Calculated properties

Mg2PAs3 in Cmc21 by DFT-r2SCAN -> volume of the unit cell 583.2 Å³, number of formula units Z 4, volume per atom 24.30 Å³
LaZr<sub>3</sub>N<sub>5</sub> in P-6m2, No. 187 by DFT-r2SCAN -> cell volume (Z = 1) 141.5 Å³
VS in P-6m2 by DFT-r2SCAN -> conventional cell volume 26.30 Å³, number of formula units Z 1
Rb<sub>3</sub>InO<sub>2</sub> in R-3c, No. 167 by DFT-PBE -> unit cell volume (hexagonal axes) 1205 Å³, number of atoms in the cell 36
Ru6GeSi2 in P-6 by DFT-PBEsol -> cell volume V 121.8 Å³, number of formula units Z 1
ScAuZn<sub>2</sub> in Fm-3m, No. 225 by r2SCAN+SOC -> unit cell volume 255.7 Å³, number of formula units Z 4
Ni<sub>3</sub>Bi<sub>2</sub>S<sub>2</sub> in R-3m, No. 166 by DFT-r2SCAN -> unit cell volume (hexagonal axes) 468.5 Å³, number of formula units Z 3
Sc<sub>3</sub>PdGe<sub>3</sub> in C2/m, No. 12 by MACE-MPA-0 (machine-learned potential) -> unit cell volume (28 atoms) 525.6 Å³
MgZnCdSSe<sub>2</sub> in Cc, No. 9 by DFT-PBEsol -> unit-cell volume 581.6 Å³, number of atoms in the cell 24
PbAcO2I in P21/m by r2SCAN+rVV10 -> volume of the conventional unit cell 269.3 Å³, number of formula units Z 2
perovskite dysprosium cobaltate by DFT-r2SCAN -> conventional cell volume 203.4 Å³, number of atoms in the cell 20
CaAuBi in F-43m, No. 216 by DFT-r2SCAN -> cell volume (Z = 4) 329.0 Å³, volume per atom 27.42 Å³
Pd5Au2Cu in I4/mmm by EAM (force field) -> volume of the unit cell (Z = 2) 239.5 Å³
Ga<sub>8</sub>RhTa<sub>7</sub>F<sub>48</sub> in P1, No. 1 by DFT-r2SCAN -> conventional cell volume (Z = 1) 1104 Å³
lead metastannate in I4/mcm, No. 140 by DFT-PBEsol -> unit cell volume (20 atoms) 268.9 Å³, volume per atom 13.44 Å³
Li<sub>2</sub>MgBi in Fm-3m, No. 225 by DFT-r2SCAN -> cell volume V 333.3 Å³, number of atoms in the cell 16
InGa<sub>2</sub>B<sub>2</sub>P<sub>5</sub> in R3m, No. 160 by DFT-r2SCAN -> volume of the unit cell (hexagonal axes, Z = 3) 531.9 Å³, volume per atom 17.73 Å³
In3Te in P63/mmc by r2SCAN+rVV10 -> unit-cell volume (Z = 2) 229.3 Å³
Li<sub>2</sub>MoBr<sub>6</sub> in R-3, No. 148 by r2SCAN+U+rVV10 -> unit cell volume (hexagonal axes, 27 atoms) 687.7 Å³, volume per atom 25.47 Å³
MgZn in Cmcm, No. 63 by DFT-r2SCAN -> unit-cell volume (8 atoms) 141.8 Å³
Mg<sub>2</sub>HfAl<sub>5</sub>B<sub>4</sub> in P-6m2, No. 187 by DFT-PBEsol -> unit-cell volume (12 atoms) 166.3 Å³, volume per atom 13.86 Å³
Y<sub>2</sub>MoN<sub>2</sub>O<sub>2</sub> in P-6m2, No. 187 by DFT-PBEsol -> unit cell volume 93.36 Å³, number of atoms in the cell 7, volume per atom 13.34 Å³
Ga<sub>5</sub>N<sub>3</sub>Se<sub>3</sub> in Pmm2, No. 25 by DFT-r2SCAN -> conventional cell volume 179.3 Å³, number of formula units Z 1
MnNi<sub>7</sub> in Fm-3m, No. 225 by DFT-PBEsol -> unit-cell volume 339.8 Å³, number of atoms in the cell 32
PtZn3 in P4/mmm by PET-OMat-S (machine-learned potential) -> unit cell volume (Z = 1) 59.77 Å³
PbBeZn<sub>2</sub>S<sub>4</sub> in P3m1, No. 156 by DFT-r2SCAN -> unit cell volume (8 atoms) 169.4 Å³
Pb<sub>2</sub>Be<sub>8</sub>AlTaO<sub>14</sub> in Pmc2<sub>1</sub>, No. 26 by DFT-r2SCAN -> cell volume V 460.2 Å³, number of atoms in the cell 52
Y<sub>2</sub>CoPdC in P4/mmm, No. 123 by PET-OMat-S (machine-learned potential) -> cell volume V (5 atoms) 89.07 Å³
KTlZn<sub>2</sub>P<sub>2</sub> in P-3m1, No. 164 by PET-OMat-S (machine-learned potential) -> volume of the unit cell (Z = 1) 148.2 Å³
Nb<sub>6</sub>WRh in I4/mmm, No. 139 by DFT-PBEsol -> unit cell volume 268.0 Å³, number of atoms in the cell 16
nevskite (bismuth monoselenide) by DFT-r2SCAN -> cell volume V (Z = 6) 375.1 Å³
MoRuN<sub>2</sub> in P6<sub>3</sub>/mmc, No. 194 by LAK -> volume of the conventional unit cell 82.50 Å³, number of formula units Z 2